Simulation summary

Formula & Symmetry & Functional & Remark & Pugh ratio (K/G) & P-wave velocity V$_{P}$ [km s⁻¹] & Transverse acoustic velocity [km s⁻¹] & Average elastic wave velocity v$_{m}$ [km s⁻¹] & θ$_{Debye}$ [K] & Glass limit of κ$_{lat}$ [W/(m·K)] \\
\hline
Zr2CuGa3 & Cm & r²SCAN & metallic, and in good metals electrons carry most of the heat & 1.69 & 5.53 & 3.18 & 3.53 & 410 & 1.0 \\
WRh$_{2}$Zn & P4/mmm & r²SCAN & metallic, and in good metals electrons carry most of the heat & 2.00 & 5.45 & 2.99 & 3.33 & 411 & 1.1 \\
Y$_{5}$AgIn$_{4}$ & P4/mmm & r²SCAN & metallic, and in good metals electrons carry most of the heat & 2.21 & 3.96 & 2.10 & 2.35 & 236 & 0.52 \\
Ga$_{2}$AlN$_{3}$ & Imm2 & r²SCAN & - & 1.70 & 8.30 & 4.77 & 5.29 & 708 & 2.0 \\
Ca3ScGa4 & P4/mmm & r²SCAN & metallic, and in good metals electrons carry most of the heat & 1.67 & 4.67 & 2.70 & 2.99 & 315 & 0.70 \\
BaMgZnAl$_{2}$ & Imm2 & r²SCAN & metallic, and in good metals electrons carry most of the heat & 1.35 & 4.92 & 3.01 & 3.32 & 340 & 0.72 \\
Ca$_{2}$Pt$_{4}$Si$_{3}$Sb & P-4m2 & r²SCAN & metallic, and in good metals electrons carry most of the heat & 4.29 & 4.19 & 1.77 & 2.00 & 224 & 0.61 \\
K$_{3}$BAs$_{2}$ & C2/c & r2SCAN+rVV10 & - & 2.25 & 3.55 & 1.87 & 2.09 & 200 & 0.42 \\
La2Ni3RuP4 & P-4m2 & r²SCAN & metallic, and in good metals electrons carry most of the heat & 1.86 & 5.83 & 3.26 & 3.63 & 431 & 1.1 \\
Ba5Mg4Au4 & I4/m & r²SCAN & metallic, and in good metals electrons carry most of the heat & 3.01 & 2.68 & 1.28 & 1.44 & 137 & 0.30 \\
thenardite-type Cd$_{2}$SiO$_{4}$ & - & r²SCAN & - & 2.86 & 5.63 & 2.75 & 3.09 & 396 & 1.1 \\
Sc$_{3}$Pd$_{7}$Si$_{4}$ & C2/m & r²SCAN & metallic, and in good metals electrons carry most of the heat & 2.62 & 5.57 & 2.80 & 3.14 & 373 & 0.99 \\
Mg3Ti2VN6 & P-1 & r²SCAN & - & 1.20 & 9.55 & 6.00 & 6.61 & 923 & 2.6 \\
LaYSc$_{2}$Co & P4/mmm & r²SCAN & metallic, and in good metals electrons carry most of the heat & 1.78 & 4.65 & 2.64 & 2.93 & 293 & 0.62 \\
Ca$_{4}$Bi$_{2}$O & I4/mmm & r2SCAN+rVV10 & - & 1.47 & 4.25 & 2.54 & 2.81 & 282 & 0.59 \\
Ti$_{2}$WGa & P4/mmm & r²SCAN & metallic, and in good metals electrons carry most of the heat & 2.04 & 5.37 & 2.92 & 3.26 & 386 & 0.99 \\